| Compound | Symmetry | Method | MLIP ratio of the top to the bottom of the first phonon gap (1 if gapless) | Zero-point vibrational energy (ZPVE) from a machine-learning interatomic potential [meV atom⁻¹] | Vibrational entropy at 298 K from a machine-learning potential [J/(mol K)] |
|---|---|---|---|---|---|
| monoclinic Sc3S4 | C2/m, monoclinic | a learned potential, harmonic, on a structure that the potential relaxed and DFT didn't | 1.05 | 44.5 | 172.2 |